First-principles data

- V-Pd-In compound V2Pd8In (C2/m): r²SCAN field gradient Vzz (V) 1.62 ×10²¹ V/m², field gradient's asymmetry (V) 0.65, quadrupole coupling size (V) 2.04 MHz, highest NQR line (V) 0.417 MHz, field gradient Vzz (In) -5.17 ×10²¹ V/m², field gradient's asymmetry (In) 0.14
- neodymium orthoferrite (NdFeO3): r2SCAN+U (remark: 4f moments left out) largest atomic moment 3.93 μB, magnetisation 0.00 T, lead of parallel spins over the best other order -227 meV per magnetic atom [measured: ordered moment 4.57 μB (orthorhombic perovskite, powder, for Fe, neutron diffraction), saturation magnetisation 0.0062 T (orthorhombically distorted perovskite)]
- Y-Th-Zn compound YThZn17 (R3m): r²SCAN formation energy -0.27 eV/atom
- NaGaGe2O6 clinopyroxene: r²SCAN rms displacement along one axis at 0 K (Na) 0.066 Å, rms displacement along one axis at 0 K (Ga) 0.037 Å, rms displacement along one axis at 0 K (Ge) 0.035 Å, rms displacement along one axis at 0 K (O) 0.057 Å
- As4 Ge1 Hg2 Si1 (I-4), +2% [001] uniaxial strain: optB88-vdW energy relative to the unstrained cell 1.491 meV/atom, uniaxial stress, positive in tension 0.947 GPa
- La-Sn-Bi compound La4SnBi2 (I-42d), (101) surface, terminated by half a layer of Bi over La and Bi: r2SCAN+rVV10 work function 3.31 eV
- Cd1 Se1 Te3 Zn3 (Amm2): HSE06 volume 29.0 Å³/atom
- ruthenium iridium silicide (Ru2IrSi3) (P4/mmm), (101) surface, 11.2 Å thick: HSEsol (remark: doubtful: it includes the strain energy of another functional's geometry) surface energy 2.00 J/m2
- ZnBeGe2N4 (I-4), Al on Be's site: HSE06 transition level above valence band (+1/0) 3.79 eV, transition level below conduction band (+1/0) 0.04 eV
- Ba2Zn5Ge (Cmcm): r²SCAN permittivity at 633 nm (ε1) -8.8, permittivity at 633 nm (ε2) 21
- AuPS2 (Pm), sheet, 1 layer: HSE06+D3 (remark: doubtful) surface ionization energy 5.35 eV
- orthorhombic perovskite NaUO3: r2SCAN+U mean Bader basin volume (Na) 8.6 Å³, mean Bader basin volume (U) 15.5 Å³, mean Bader basin volume (O) 15.5 Å³
- SrP (P-62m): r2SCAN+rVV10 highest mode slope 9.7 cm-1/GPa, highest mode Gruneisen parameter 1.12, least Gruneisen parameter of modes from 50 cm-1 0.8, bulk modulus 50 GPa
- C6H8ClNO (P21/c): r2SCAN+rVV10 nearest neighbours (H–O) 0.98 Å, nearest neighbours (H–N) 1.03 Å, nearest neighbours (C–H) 1.08 Å, nearest neighbours (C–O) 1.35 Å, nearest neighbours (C–C) 1.38 Å, nearest neighbours (H–Cl) 2.09 Å
- orthorhombic LaYO3 (Pnma): r²SCAN bulk over shear modulus 2.22, longitudinal sound speed 6.21 km/s, transverse sound speed 3.29 km/s, mean sound speed 3.68 km/s, Debye temperature 442 K, minimum lattice thermal conductivity 1.2 W/(m K)
- Pt-Au-Al compound Pt2AuAl (P4/mmm): r²SCAN states at the Fermi level per eV per atom of its element (Pt 5d) 0.17, states at the Fermi level per eV per atom of its element (Au 5d) 0.043, states at the Fermi level per eV per atom of its element (Al 3p) 0.086
- vanadium sulfide (V7S8) (C2): r²SCAN states at the Fermi level 0.78 per eV per atom
- magnesium zinc sulfide (MgZn2S3) (Cmc21): r²SCAN lowest optical phonon at the zone centre (negative if imaginary) 74.81 cm⁻¹, mean electronic relative permittivity 4.766, long-wavelength refractive index (mean over directions) 2.183
- AgHg2GaS4 (I-42m), Mg on Ga's site: HSE06 transition level above valence band (+1/-1) 0.22 eV, transition level below conduction band (+1/-1) 0.96 eV
- Ti6NbZn (P4/mmm): r²SCAN permittivity at 633 nm (ε1) -4.7, permittivity at 633 nm (ε2) 18
- barium hafnium oxide (Ba2Hf3O8) (C2/m), positive charge carriers (holes): HSE06 + SOC Seebeck coefficient at 600 K (doping 1e+18 per cm³) 818 μV/K, Seebeck coefficient at 600 K (doping 1e+19 per cm³) 619 μV/K, Seebeck coefficient at 600 K (doping 1e+20 per cm³) 421 μV/K, Seebeck coefficient at 600 K (doping 1e+21 per cm³) 222 μV/K
- tetragonal GeO2(100)/rhombohedral Ba3W2O9(11-20) junction: r2SCAN+rVV10 work of separation 0.40 J/m², shortest distance across 2.97 Å, interface dipole 1.45 eV
- Ti-Co-Cu compound Ti4Co3Cu (Pmmm): r²SCAN interband ε2 (3 eV) 24, interband ε2 (5 eV) 8.9
- sodium copper uranium iodide (NaCu2UI8) (P-1): r2SCAN+U sizes of spin moments (with spin-orbit coupling, Cu) 0.21 μB, sizes of spin moments (with spin-orbit coupling, U) 1.96 μB
- sodium barium iridium hydride (NaBaIrH6) (F-43m): r²SCAN largest longitudinal e 0.57 C/m², largest longitudinal d 22.5 pC/N, largest shear d 39.0 pC/N, size of hydrostatic d 0.0 pC/N, largest longitudinal g 222 mV m/N, largest thickness coupling k2 7.0 %
- bismuth indium selenide (Bi4InSe7) (P-3m1): r2SCAN+rVV10 states at the Fermi level per eV per atom of its element (Bi 6s) 0.038, states at the Fermi level per eV per atom of its element (Bi 6p) 0.35, states at the Fermi level per eV per atom of its element (In 5s) 2.21, states at the Fermi level per eV per atom of its element (In 5p) 0.011, states at the Fermi level per eV per atom of its element (Se 4p) 0.48
- barium yttrium palladium sulfide (BaYPdS3) (Cmcm): r²SCAN interband ε2 (3 eV) 1.5, interband ε2 (5 eV) 6.0
- Ba-Pt-Sn compound BaPtSn3 (I4mm), tin-119 Mössbauer spectra: r²SCAN mean isomer shift against CaSnO3 or SnO2 2.15 mm/s
- Cl4 F2 Ge1 Rb2 (C2/m): r2SCAN+rVV10 energy above hull 33 meV/atom, cohesive energy 3.54 eV/atom, density 3.23 g/cm³
- Mg-In-Sn compound Mg4In3Sn (P4/mmm): PBEsol+D3(BJ) (remark: doubtful) density of states within about 0.2 eV of the Fermi level 0.395 states/eV per atom
- Mn-Ni-Al compound MnNiAl2 (I4/mmm), double counting: fixed, bands: pbesol, kelvin: 600: PBEsol+DMFT at 600 K with a fixed double counting magnetic ions' share of the states at the poorer edge of the gap by DMFT, taken as 0 if there is no gap or a wide band sets it 0.00 %
- Ba-Zn-Al compound BaZn3Al2 (Cmcm): r²SCAN computed band gap 0.00 eV